Computed values

compound  symmetry  system  functional  defect formation enthalpy ΔH_f [eV]
Zn3Cd2MgO6  Pm  neutral H interstitial defect (H_i), 24-atom cell, from the pure elements  GGA-PBEsol  0.27
ZnWN2  P63mc  neutral N vacancy, site 2b at 1/3 2/3 0.61, N-rich  r²SCAN  3.06